Simulation summary

Q: What does PBEsol give for NiTaNb2W4 (C2/m) (-1% biaxial strain in the (001) plane)?
A: The density of states within about 0.2 eV of the Fermi level is 0.788 states/eV per atom, the energy relative to the unstrained cell is 4.032 meV/atom and the mean in-plane stress, positive in tension is -4.101 GPa.

Q: What does r2SCAN give for MgPdPt₄Sb (No. 123)?
A: The electron phonon coupling lambda is 0.20, the three lowest branches share of lambda is 32 %, the superconducting temperature is 0.00 K, the superconducting temperature anisotropic is 0.00 K, the Sommerfeld coefficient with phonon enhancement is 6.3 mJ/(K² mol of formula units) and the states of both spins at Fermi level is 0.32 per eV per atom.

Q: What does r2SCAN give for Ca₃Au₄Ga₄ (No. 71)?
A: The plasma frequency is 5.03 eV, the rms Fermi velocity is 6.98 ×10⁵ m/s, the resistivity times mean free path is 14.4 ×10⁻¹⁶ Ω m², the lowest plasma frequency is 3.66 eV, the highest plasma frequency is 5.84 eV and the resistivity times mean free path along best axis is 11.0 ×10⁻¹⁶ Ω m².

Task: estimate the r²SCAN with HSE06 band edges result for Be on B's site in Ag2GaBO4 (I-4) (remark: further charges may be stable).
Answer: zero phonon line (electron capture at charge 0) 0.87 eV, relaxation energy (electron capture at charge 0) 0.78 eV, mean phonon energy (electron capture at charge 0) 54 meV and classical barrier to nonradiative capture (electron capture at charge 0) 0.00 eV

Task: estimate the r2SCAN result for LaRhSi (No. 129).
Answer: resistivity times mean free path along worst axis 138 ×10⁻¹⁶ Ω m²

Q: What does r2SCAN give for Mg₂PdSi (No. 160)?
A: The energy of formation is -0.43 eV/atom.

Task: estimate the AM05 result for TaCr₈ (No. 139) (applied [100]–[001] shear of +3.38%).
Answer: calculated band gap 0.00 eV

Q: What does r2SCAN give for CaCrAl₁₁ (No. 12)?
A: The calculated band gap is 0.00 eV.